MgMo$_{2}$O$_{4}$ [Fd$\bar{3}$m], u: 3.8, double counting: following, bands: pbesol, kelvin: 600 by PBEsol+DMFT at 600 K with U = 3.8 eV → magnetic ions' share of the states at the poorer edge of the gap by DMFT, taken as 0 if there is no gap or a wide band sets it 0.00 %
LaNiSi$_{2}$ [Cmcm] by PBEsol+DMFT at 600 K with a fixed double counting → magnetic ions' share of the states at the poorer edge of the gap by DMFT, taken as 0 if there is no gap or a wide band sets it 0.00 %
Al$_{9}$Ca$_{4}$Mn$_{3}$Y$_{2}$ [C2/m] by PBEsol+DMFT at 600 K with a fixed double counting → magnetic ions' share of the states at the poorer edge of the gap by DMFT, taken as 0 if there is no gap or a wide band sets it 0.00 %, mean lasting moment of the Mn atoms by DMFT 3.37 μB
FeSi-type manganese monosilicide, double counting: fixed, bands: r2scan, kelvin: 300 by r2SCAN+DMFT at 300 K with a fixed double counting → magnetic ions' share of the states at the poorer edge of the gap by DMFT, taken as 0 if there is no gap or a wide band sets it 0.00 %
O$_{6}$Os$_{2}$Ru [P4$_{2}$/mnm], double counting: following, bands: pbesol, kelvin: 600 by PBEsol+DMFT at 600 K → magnetic ions' share of the states at the poorer edge of the gap by DMFT, taken as 0 if there is no gap or a wide band sets it 0.00 %
Sr4NdMn5O15 [C2/m] by PBEsol+DMFT at 600 K (remark: 4f levels left out; 4f moments left out) → magnetic ions' share of the states at the poorer edge of the gap by DMFT, taken as 0 if there is no gap or a wide band sets it 0.00 %, mean lasting moment of the Mn atoms by DMFT 3.10 μB
AlFe$_{5}$Si$_{4}$ [P2$_{1}$2$_{1}$2$_{1}$], double counting: fixed, bands: r2scan, kelvin: 600 by r2SCAN+DMFT at 600 K with a fixed double counting → magnetic ions' share of the states at the poorer edge of the gap by DMFT, taken as 0 if there is no gap or a wide band sets it 0.00 %, mean lasting moment of the Fe atoms by DMFT 0.25 μB
Cr$_{2}$Ge$_{5}$Ti$_{4}$ [Ibam], double counting: fixed, bands: pbesol, kelvin: 600 by PBEsol+DMFT at 600 K with a fixed double counting → magnetic ions' share of the states at the poorer edge of the gap by DMFT, taken as 0 if there is no gap or a wide band sets it 0.00 %
NaSe$_{6}$TiZr$_{2}$ [P$\bar{3}$1m], u: 9.0, double counting: fixed, bands: pbesol, kelvin: 600 by PBEsol+DMFT at 600 K with U = 9 eV and a fixed double counting → magnetic ions' share of the states at the poorer edge of the gap by DMFT, taken as 0 if there is no gap or a wide band sets it 0.00 %
Zr2Fe3Ga [P63/mmc] by PBEsol+DMFT at 600 K with a fixed double counting → magnetic ions' share of the states at the poorer edge of the gap by DMFT, taken as 0 if there is no gap or a wide band sets it 0.00 %, mean lasting moment of the Fe atoms by DMFT 1.14 μB
L12 Fe$_{3}$Ga, double counting: fixed, bands: pbesol, kelvin: 600 by PBEsol+DMFT at 600 K with a fixed double counting → magnetic ions' share of the states at the poorer edge of the gap by DMFT, taken as 0 if there is no gap or a wide band sets it 0.00 %, mean lasting moment of the Fe atoms by DMFT 1.74 μB
Fe$_{2}$Ni [Cmcm] by PBEsol+DMFT at 600 K with a fixed double counting → magnetic ions' share of the states at the poorer edge of the gap by DMFT, taken as 0 if there is no gap or a wide band sets it 0.00 %, mean lasting moment of the Fe atoms by DMFT 2.04 μB
Ca2NiCoN2 [P42/mnm], double counting: fixed, bands: r2scan, kelvin: 600 by r2SCAN+DMFT at 600 K with a fixed double counting → magnetic ions' share of the states at the poorer edge of the gap by DMFT, taken as 0 if there is no gap or a wide band sets it 0.00 %
Co$_{5}$RuY$_{4}$ [C2], double counting: fixed, bands: r2scan, kelvin: 600 by r2SCAN+DMFT at 600 K with a fixed double counting → magnetic ions' share of the states at the poorer edge of the gap by DMFT, taken as 0 if there is no gap or a wide band sets it 0.00 %
Ge$_{2}$Mn$_{2}$Y [I4/mmm] by PBEsol+DMFT at 600 K with a fixed double counting → magnetic ions' share of the states at the poorer edge of the gap by DMFT, taken as 0 if there is no gap or a wide band sets it 0.00 %
Co$_{3}$Fe$_{5}$Ni$_{2}$ [R$\bar{3}$m], u: 6.2, double counting: fixed, bands: pbesol, kelvin: 600 by PBEsol+DMFT at 600 K with U = 6.2 eV and a fixed double counting → magnetic ions' share of the states at the poorer edge of the gap by DMFT, taken as 0 if there is no gap or a wide band sets it 0.00 %
Y8CrCo15 [R-3m], double counting: fixed, bands: pbesol, kelvin: 600 by PBEsol+DMFT at 600 K with a fixed double counting → magnetic ions' share of the states at the poorer edge of the gap by DMFT, taken as 0 if there is no gap or a wide band sets it 0.00 %
Al$_{9}$Co$_{3}$Y$_{2}$ [Cmcm] by r2SCAN+DMFT at 600 K with a fixed double counting → magnetic ions' share of the states at the poorer edge of the gap by DMFT, taken as 0 if there is no gap or a wide band sets it 0.00 %
Nb12Mn3Fe [Fm-3], double counting: fixed, bands: r2scan, kelvin: 600 by r2SCAN+DMFT at 600 K with a fixed double counting → magnetic ions' share of the states at the poorer edge of the gap by DMFT, taken as 0 if there is no gap or a wide band sets it 0.00 %
YCo2Zn10 [Fmmm] by r2SCAN+DMFT at 600 K with a fixed double counting → magnetic ions' share of the states at the poorer edge of the gap by DMFT, taken as 0 if there is no gap or a wide band sets it 0.00 %
InMn$_{2}$Ti$_{3}$ [P3m1], double counting: fixed, bands: pbesol, kelvin: 600 by PBEsol+DMFT at 600 K with a fixed double counting → magnetic ions' share of the states at the poorer edge of the gap by DMFT, taken as 0 if there is no gap or a wide band sets it 0.00 %